Within HSE06, with r²SCAN's spin-orbit correction, InAsSe (space group C2/m, monoclinic) (wavelength: 850, thickness: 600, diameter: 5, bias: 1.2, gap: HSE06, bands: hse06) is found to have a computed bandgap of the photodiode absorber of 0.76 eV.
Within r2SCAN, Zr5Ni2Rh (space group I4/mcm) is found to have a density of states at the Fermi level of 1.19 per eV per atom.
Within r²SCAN + SOC, SrAgP (space group P6₃/mmc, hexagonal) (remark: The undoped crystal's own electrons and holes change the coefficient by 10 μV/K or more up to 10¹⁸ per cm³ at 600 K and up to 10¹⁹ at 900 K, and the second set's often at heavier doping and lower temperature too. Those values hang on the gap, and on giving electrons and holes the same relaxation time. r2SCAN usually makes a gap too narrow. HSE06 gives these bands a gap of 0.89 eV) is found to have a 300 K conductivity-to-relaxation-time ratio (undoped) of 2.5e-05 ×10¹⁸ per Ω m s, a 600 K conductivity-to-relaxation-time ratio (undoped) of 0.032 ×10¹⁸ per Ω m s and a 900 K conductivity-to-relaxation-time ratio (undoped) of 0.45 ×10¹⁸ per Ω m s.
Within r²SCAN+rVV10, C10H8MnN6O4S2 (space group P-1) is found to have an avg. on-site spring constant k of Mn of 158 N/m, an avg. on-site spring constant k of C of 810 N/m, an avg. on-site spring constant k of O of 309 N/m, an avg. on-site spring constant k of N of 732 N/m, an avg. on-site spring constant k of H of 231 N/m and an avg. on-site spring constant k of S of 231 N/m.
CuGeF₆ (space group P1̄, triclinic) was studied in Boltzmann equation in r²SCAN, where its ratio of coherence conductivity κ_c to total lattice thermal conductivity κ_L at 300 K (BTE with the r2SCAN functional) equals 6.65 % and its mean ratio of phonon line width to phonon frequency at 300 K (DFT-BTE, r2SCAN) equals 2.78 %.
CsCuO2 (space group Cmcm) was studied in r2SCAN, where its E_above_hull equals 0.0 meV atom⁻¹, its cohesive energy E_c equals 3.71 eV per atom and its ρ_calc equals 4.33 g/cm3.
Within HISS, Bi₂OSe₂ (space group C2/m, monoclinic) is found to have a computed E_gap of 1.65 eV.
Within r2SCAN, LiSiON (space group Pca21) is found to have a modulus of rigidity of 90.0 GPa, a Young's modulus E of 213 GPa, a ν of 0.18, a ρ_calc of 2.76 g/cm3, a bulk modulus B of 110 GPa and an A_U of 0.31.
Within r2SCAN, MnScGaS₄ (space group Pnma, orthorhombic) is found to have a maximum phonon frequency of 416 cm-1, a frequency of the uppermost LO branch as q → 0 of 416 cm-1, a mean phonon frequency of 211 cm-1, a Debye temperature from the mean phonon frequency of 405 K, a widest phononic band gap of 10 cm-1 and a ZPE of 39.2 meV atom⁻¹.
SrNi2P2 (space group I4/mmm) (+2.4% biaxial strain in the (110) plane, other dimensions held) was studied in SevenNet-l3i5 (machine-learned potential), where its total energy per atom referenced to zero strain equals 7.346 meV atom⁻¹ and its mean in-plane stress σ_∥ (positive = tensile) equals 2.745 GPa.
Mg₃La₃Au₂In(101̄0) (space group P6̄2m, hexagonal) (t_film = 13.1 Å) was studied in PBEsol, where its E_surf equals 1.08 J m⁻².
Within r2SCAN, Cs₂LiTlF₆ (space group Fm3̄m, cubic) is found to have an average electron effective mass of 0.96 m_0.
Within r²SCAN+rVV10 with HSE06 band edges, monolayer ZrSe2 on Ti2CCl2 (remark: this method failed a lab check: a barrier's change between two contacts, against spectra) is found to have an n-type barrier height of 0.23 eV and a p-type barrier height of 0.812 eV.
CaBiO₂Cl (space group Cmcm, orthorhombic) was studied in r2SCAN, where its harmonic mean of the directional hole effective masses equals 2.337 m_0.
Within r2SCAN, Sr₂PdAu₂ (space group C2/m, monoclinic) is found to have a N_4d(E_F) of Sr in states/(eV·Sr atom) of 0.35, a N_4d(E_F) of Pd in states/(eV·Pd atom) of 0.16 and a N_5d(E_F) of Au in states/(eV·Au atom) of 0.048.
Within r2SCAN, Ca₂YNi₆Zn₉ (space group P6/mmm, hexagonal) is found to have a volume-normalized absorption cross section of a small nanosphere in water (400–700 nm) of 21 μm²/μm³ and a volume-normalized absorption cross section of a small nanosphere in water (700–1350 nm) of 5.2 μm²/μm³.
Within PBEsol, a thin (010)-oriented layer of MnB₄ (manganese tetraboride) (~11 Å thick) is found to have a spin polarization ratio near the Fermi energy of 19.40 % and a maximum site-projected spin moment of 0.474 Bohr magnetons.
O substituting for S in Se₂S (space group C2, monoclinic) was studied in r²SCAN+rVV10 with HSE06 band edges, where its 0–0 transition energy for hole capture starting from charge state -1 equals 1.57 eV, its Franck–Condon relaxation energy on hole trapping by the -1 charge state equals 0.75 eV, its average phonon energy ⟨ħω⟩ for hole trapping at a defect of charge -1 equals 13 meV, its lower-bound Huang-Rhys factor for capture of a hole by the defect with charge -1 equals 59.3, its classical nonradiative hole-trapping barrier (defect charge -1 before capture) equals 0.22 eV and its peak emission energy E_em for hole capture at charge -1 (if radiative) equals 0.82 eV.
Ba₄AuIn₃ (space group P4/mmm, tetragonal) was studied in r2SCAN, where its V/N equals 37.0 Å3/atom.
Within r²SCAN+U, Ag₂Mn₃(P₂O₇)₂ (space group P1̄, triclinic) is found to have an AFM ordering temperature (T_N) of 9.9 K, a magnetic transition temperature (MFA) of 15 K, a Curie–Weiss temperature of -5.2 K, an energy width of the spin-wave spectrum of 2.2 meV, a highest magnon speed of 0.61 km s⁻¹ and a minimum spin-wave velocity of 0.17 km s⁻¹.
Within r2SCAN, Lu₂Ru₂O₇ (space group Fd3̄m, cubic) (remark: without LO-TO splitting) is found to have a maximum zone-center phonon frequency (no LO-TO splitting) of 720 cm-1.
Within r²SCAN with HSE06 band edges, a Zn vacancy in CuZn₂AlSe₄ (space group I4̄2m, tetragonal) (remark: further charges may be stable) is found to have an unpaired electron number in the q = -1 state of 1 and an unpaired electron number in the q = -2 state of 0.00.
Within r2SCAN, Sc₃Hf₂TaRu₆ (space group Cmmm, orthorhombic) is found to have a V/N of 16.4 Å3/atom.
Within MACE-MPA-0 (machine-learned potential), Ta₂MoAu (space group Fm3̄m, cubic) is found to have a frequency of the lowest Γ-point optical mode (negative values denote imaginary frequencies) of 125.8 cm-1.
Mn2Ga2Si (space group P-3m1) (-3% biaxial strain in the (0001) plane) was studied in PBEsol, where its magnetic moment per atom equals 0.65 Bohr magnetons per atom.
Within r²SCAN+rVV10, VB₂(101̄2) on a V₃Si(100) substrate is found to have an interface separation energy of 4.57 J m⁻², a shortest nearest-neighbour distance across the interface of 2.01 Å and a Φ(film) − Φ(substrate) of 1.44 eV.
Sc₂Mg₆N (space group R3̄m, rhombohedral) was studied in r2SCAN, where its modulus of rigidity equals 37 GPa and its Young's modulus E equals 91 GPa.
Within r2SCAN, a neutral O vacancy in MgCdZn₂O₄ (space group Pm, monoclinic) (oxygen-rich environment) is found to have a formation energy E_f of 2.73 eV.
Within r2SCAN, Y₃Pt₈Cu (space group R3m, rhombohedral) is found to have an avg. Bader charge (Y) of 1.83 e, an avg. Bader charge (Pt) of -0.70 e and an avg. Bader charge (Cu) of 0.12 e.
Within r2SCAN, Ba₂PtRhN₂ (space group Pmmm, orthorhombic) is found to have a worst-axis ρ_0λ of 115 ×10⁻¹⁶ Ω m².
Within MACE-MPA-0 (machine-learned potential), C38-type manganese aluminum germanide is found to have a frequency of the lowest Γ-point optical mode (negative values denote imaginary frequencies) of 122.1 cm-1.
Hf₂TaNbGe₂ (space group Immm, orthorhombic) was studied in HSE06, where its frequency of the lowest Γ-point optical mode (negative values denote imaginary frequencies) equals 94.91 cm-1.